Computed values

compound & space group & method & result \\
\hline
Ge$_3$Te$_2$Se & P3m1 & HSE06 + spin-orbit coupling & undoped conductivity σ divided by scattering time τ at 600 K 0.041 ×10¹⁸ per Ω m s; undoped conductivity σ divided by scattering time τ at 900 K 0.48 ×10¹⁸ per Ω m s \\
Sc$_4$MgFe & F$\bar{4}$3m & DFT (r2SCAN) & number of interstitial electrons per formula unit 0.42 \\